First-principles data

crystal & space group & method & result \\
\hline
GdNiIn & P-62m & r²SCAN & cell volume 183.6 Å³; number of atoms in the cell 9; volume per atom 20.40 Å³ \\
hexagonal Mo$_4$NiGaC$_2$ & P$\bar{6}$m2 & mBEEF & unit cell volume 101.5 Å³; number of formula units Z 1 \\
Nb3S & Pm-3n & GGA-PBEsol & cell volume V 125.4 Å³; number of atoms in the cell 8 \\
tetragonal Zr$_8$Fe$_3$Ni & P422 & HSE & unit cell volume (12 atoms) 223.0 Å³; volume per atom 18.58 Å³ \\
rhombohedral CdCoO$_2$ & R$\bar{3}$m & MACE-MPA-0 (machine-learned potential) & conventional cell volume (hexagonal axes) 141.7 Å³; number of atoms in the cell 12 \\
orthorhombic K$_2$AuBi & Cmcm & r2SCAN+rVV10 & unit cell volume 548.0 Å³; number of atoms in the cell 16 \\
rhombohedral CdSn$_2$As$_2$ & R$\bar{3}$m & DFT-LDA & unit-cell volume (hexagonal axes) 350.9 Å³; number of atoms in the cell 15 \\
tetragonal ScCu$_2$NiB & P4/mmm & r²SCAN & volume of the unit cell 62.14 Å³; number of atoms in the cell 5; volume per atom 12.43 Å³ \\